DFT results

Within r²SCAN+U, AlF6InV (P312) is found to have a phonon entropy S_ph(50 K) of 34.2 J/(mol K), a phonon entropy S_ph(100 K) of 81.0 J/(mol K), a phonon entropy S_ph(200 K) of 164.7 J/(mol K), a phonon entropy S_ph(298 K) of 232.2 J/(mol K), a phonon entropy S_ph(600 K) of 373.5 J/(mol K) and a phonon entropy S_ph(1000 K) of 484.2 J/(mol K).
MnPSe4 (C2/m) was studied in r²SCAN+rVV10, where its phonon entropy S_ph(50 K) equals 18.0 J/(mol K), its phonon entropy S_ph(100 K) equals 61.8 J/(mol K), its phonon entropy S_ph(200 K) equals 139.2 J/(mol K), its phonon entropy S_ph(298 K) equals 193.2 J/(mol K), its phonon entropy S_ph(600 K) equals 293.4 J/(mol K) and its phonon entropy S_ph(1000 K) equals 369.0 J/(mol K).
L12 IrMn3 was studied in r2SCAN, where its phonon entropy S_ph(50 K) equals 8.4 J/(mol K), its phonon entropy S_ph(100 K) equals 36.0 J/(mol K), its phonon entropy S_ph(200 K) equals 87.2 J/(mol K), its phonon entropy S_ph(298 K) equals 123.2 J/(mol K), its phonon entropy S_ph(600 K) equals 190.4 J/(mol K) and its phonon entropy S_ph(1000 K) equals 240.8 J/(mol K).
Ga6O14Sr5 (P2_1/c) was studied in r2SCAN, where its phonon entropy S_ph(50 K) equals 50 J/(mol K), its phonon entropy S_ph(100 K) equals 165 J/(mol K), its phonon entropy S_ph(200 K) equals 388 J/(mol K), its phonon entropy S_ph(298 K) equals 568 J/(mol K), its phonon entropy S_ph(600 K) equals 948 J/(mol K) and its phonon entropy S_ph(1000 K) equals 1252 J/(mol K).
Within r²SCAN+U, Ni2Co3O8 (P-1) is found to have a phonon entropy S_ph(50 K) of 5 J/(mol K), a phonon entropy S_ph(100 K) of 29 J/(mol K), a phonon entropy S_ph(200 K) of 103 J/(mol K), a phonon entropy S_ph(298 K) of 181 J/(mol K), a phonon entropy S_ph(600 K) of 365 J/(mol K) and a phonon entropy S_ph(1000 K) of 521 J/(mol K).
Br5CsHg2 (P2_1/m) was studied in r²SCAN+rVV10, where its phonon entropy S_ph(50 K) equals 128.8 J/(mol K), its phonon entropy S_ph(100 K) equals 236.8 J/(mol K), its phonon entropy S_ph(200 K) equals 363.2 J/(mol K), its phonon entropy S_ph(298 K) equals 440.8 J/(mol K), its phonon entropy S_ph(600 K) equals 579.2 J/(mol K) and its phonon entropy S_ph(1000 K) equals 680.8 J/(mol K).
α-YSF (P4/nmm) was studied in r2SCAN, where its phonon entropy S_ph(50 K) equals 3.6 J/(mol K), its phonon entropy S_ph(100 K) equals 18.3 J/(mol K), its phonon entropy S_ph(200 K) equals 51.3 J/(mol K), its phonon entropy S_ph(298 K) equals 76.5 J/(mol K), its phonon entropy S_ph(600 K) equals 125.7 J/(mol K) and its phonon entropy S_ph(1000 K) equals 163.2 J/(mol K).
BaMn2O6Sr (P6_3/mmc) was studied in r²SCAN+U, where its phonon entropy S_ph(50 K) equals 14 J/(mol K), its phonon entropy S_ph(100 K) equals 53 J/(mol K), its phonon entropy S_ph(200 K) equals 135 J/(mol K), its phonon entropy S_ph(298 K) equals 205 J/(mol K), its phonon entropy S_ph(600 K) equals 356 J/(mol K) and its phonon entropy S_ph(1000 K) equals 478 J/(mol K).
Ba2Cr7Ga2O22Sn2Zn2 (P-3m1) was studied in r²SCAN+U, where its phonon entropy S_ph(50 K) equals 33 J/(mol K), its phonon entropy S_ph(100 K) equals 144 J/(mol K), its phonon entropy S_ph(200 K) equals 407 J/(mol K), its phonon entropy S_ph(298 K) equals 651 J/(mol K), its phonon entropy S_ph(600 K) equals 1199 J/(mol K) and its phonon entropy S_ph(1000 K) equals 1646 J/(mol K).
tetragonal FLaO (P4/nmm) was studied in r2SCAN, where its phonon entropy S_ph(50 K) equals 4.8 J/(mol K), its phonon entropy S_ph(100 K) equals 20.1 J/(mol K), its phonon entropy S_ph(200 K) equals 51.6 J/(mol K), its phonon entropy S_ph(298 K) equals 75.9 J/(mol K), its phonon entropy S_ph(600 K) equals 124.5 J/(mol K) and its phonon entropy S_ph(1000 K) equals 161.7 J/(mol K).
Within r²SCAN+U, Al4NiO8Zn (R3m) is found to have a phonon entropy S_ph(50 K) of 6 J/(mol K), a phonon entropy S_ph(100 K) of 28 J/(mol K), a phonon entropy S_ph(200 K) of 104 J/(mol K), a phonon entropy S_ph(298 K) of 185 J/(mol K), a phonon entropy S_ph(600 K) of 381 J/(mol K) and a phonon entropy S_ph(1000 K) of 547 J/(mol K).
Within r²SCAN+rVV10, CuIP4Se4 (Cmce) is found to have a phonon entropy S_ph(50 K) of 60 J/(mol K), a phonon entropy S_ph(100 K) of 138 J/(mol K), a phonon entropy S_ph(200 K) of 258 J/(mol K), a phonon entropy S_ph(298 K) of 343 J/(mol K), a phonon entropy S_ph(600 K) of 508 J/(mol K) and a phonon entropy S_ph(1000 K) of 633 J/(mol K).
Within r2SCAN, Ca2O5W (C2) is found to have a phonon entropy S_ph(50 K) of 12.0 J/(mol K), a phonon entropy S_ph(100 K) of 41.6 J/(mol K), a phonon entropy S_ph(200 K) of 106.4 J/(mol K), a phonon entropy S_ph(298 K) of 161.6 J/(mol K), a phonon entropy S_ph(600 K) of 280.8 J/(mol K) and a phonon entropy S_ph(1000 K) of 378.4 J/(mol K).
Ca3Sb4Sr2 (P2_1/c) was studied in r²SCAN+rVV10, where its phonon entropy S_ph(50 K) equals 57.6 J/(mol K), its phonon entropy S_ph(100 K) equals 155.7 J/(mol K), its phonon entropy S_ph(200 K) equals 290.7 J/(mol K), its phonon entropy S_ph(298 K) equals 376.2 J/(mol K), its phonon entropy S_ph(600 K) equals 531.0 J/(mol K) and its phonon entropy S_ph(1000 K) equals 645.3 J/(mol K).
La2InGe2 (P4/mbm) was studied in r2SCAN, where its phonon entropy S_ph(50 K) equals 34.5 J/(mol K), its phonon entropy S_ph(100 K) equals 92.0 J/(mol K), its phonon entropy S_ph(200 K) equals 169.0 J/(mol K), its phonon entropy S_ph(298 K) equals 217.0 J/(mol K), its phonon entropy S_ph(600 K) equals 303.0 J/(mol K) and its phonon entropy S_ph(1000 K) equals 366.5 J/(mol K).
Within r²SCAN+U, NiSn(BO3)2 (R-3) is found to have a phonon entropy S_ph(50 K) of 4 J/(mol K), a phonon entropy S_ph(100 K) of 24 J/(mol K), a phonon entropy S_ph(200 K) of 81 J/(mol K), a phonon entropy S_ph(298 K) of 134 J/(mol K), a phonon entropy S_ph(600 K) of 263 J/(mol K) and a phonon entropy S_ph(1000 K) of 376 J/(mol K).
Ag6GeO8Se (I4_1/amd) was studied in r2SCAN, where its phonon entropy S_ph(50 K) equals 74 J/(mol K), its phonon entropy S_ph(100 K) equals 184 J/(mol K), its phonon entropy S_ph(200 K) equals 352 J/(mol K), its phonon entropy S_ph(298 K) equals 474 J/(mol K), its phonon entropy S_ph(600 K) equals 722 J/(mol K) and its phonon entropy S_ph(1000 K) equals 917 J/(mol K).
MgO6WZr (P4_2nm) was studied in r2SCAN, where its phonon entropy S_ph(50 K) equals 10.8 J/(mol K), its phonon entropy S_ph(100 K) equals 37.8 J/(mol K), its phonon entropy S_ph(200 K) equals 103.5 J/(mol K), its phonon entropy S_ph(298 K) equals 163.8 J/(mol K), its phonon entropy S_ph(600 K) equals 296.1 J/(mol K) and its phonon entropy S_ph(1000 K) equals 405.0 J/(mol K).
Within r2SCAN, C4K3N4O2Re (P-1) is found to have a phonon entropy S_ph(50 K) of 50 J/(mol K), a phonon entropy S_ph(100 K) of 134 J/(mol K), a phonon entropy S_ph(200 K) of 272 J/(mol K), a phonon entropy S_ph(298 K) of 372 J/(mol K), a phonon entropy S_ph(600 K) of 574 J/(mol K) and a phonon entropy S_ph(1000 K) of 736 J/(mol K).
Cr3GaMn2S8 (R-3m) was studied in r2SCAN, where its phonon entropy S_ph(50 K) equals 21 J/(mol K), its phonon entropy S_ph(100 K) equals 88 J/(mol K), its phonon entropy S_ph(200 K) equals 238 J/(mol K), its phonon entropy S_ph(298 K) equals 354 J/(mol K), its phonon entropy S_ph(600 K) equals 584 J/(mol K) and its phonon entropy S_ph(1000 K) equals 759 J/(mol K).
Within r²SCAN+rVV10, Sr2CaTe3 (Immm) is found to have a phonon entropy S_ph(50 K) of 42.0 J/(mol K), a phonon entropy S_ph(100 K) of 111.6 J/(mol K), a phonon entropy S_ph(200 K) of 204.6 J/(mol K), a phonon entropy S_ph(298 K) of 262.2 J/(mol K), a phonon entropy S_ph(600 K) of 365.4 J/(mol K) and a phonon entropy S_ph(1000 K) of 441.6 J/(mol K).
Within r²SCAN+rVV10, half-Heusler RhSbTh is found to have a phonon entropy S_ph(50 K) of 16.8 J/(mol K), a phonon entropy S_ph(100 K) of 49.8 J/(mol K), a phonon entropy S_ph(200 K) of 95.4 J/(mol K), a phonon entropy S_ph(298 K) of 123.9 J/(mol K), a phonon entropy S_ph(600 K) of 175.5 J/(mol K) and a phonon entropy S_ph(1000 K) of 213.6 J/(mol K).
NiSn3Sr (I4mm) was studied in r2SCAN, where its phonon entropy S_ph(50 K) equals 32.0 J/(mol K), its phonon entropy S_ph(100 K) equals 86.5 J/(mol K), its phonon entropy S_ph(200 K) equals 161.5 J/(mol K), its phonon entropy S_ph(298 K) equals 209.0 J/(mol K), its phonon entropy S_ph(600 K) equals 295.0 J/(mol K) and its phonon entropy S_ph(1000 K) equals 358.0 J/(mol K).
Within r2SCAN, BiHf2InPt2 (I-42d) is found to have a phonon entropy S_ph(50 K) of 29.4 J/(mol K), a phonon entropy S_ph(100 K) of 91.2 J/(mol K), a phonon entropy S_ph(200 K) of 180.6 J/(mol K), a phonon entropy S_ph(298 K) of 237.6 J/(mol K), a phonon entropy S_ph(600 K) of 340.2 J/(mol K) and a phonon entropy S_ph(1000 K) of 416.4 J/(mol K).